Simulation summary

## Cd5S4Se (R3m, no. 160)
MACE-MPA-0 (machine-learned potential) results
unit cell volume (hexagonal axes, 30 atoms): 811.6 Å³
volume per atom: 27.05 Å³

## BiSb3Se2Te4 (Pm, no. 6)
PET-OMat-S+D3(BJ) (machine-learned potential) results
unit cell volume (10 atoms): 306.1 Å³

## NaY6CoI12 (R-3, no. 148)
r²SCAN+U+rVV10 results
unit cell volume (hexagonal axes, 60 atoms): 2178 Å³

## YAl3N4 (C2/m, no. 12)
PBEsol results
unit cell volume (16 atoms): 159.5 Å³
volume per atom: 9.969 Å³